DFT results

- Fe4GaTi3 (P4/mmm, tetragonal): r2SCAN energy above hull 127 meV/atom, cohesive energy 4.62 eV/atom, states at Fermi level 0.61 per eV per atom, unenhanced Sommerfeld coefficient 11.52 mJ/(mol K²), density 6.74 g/cm³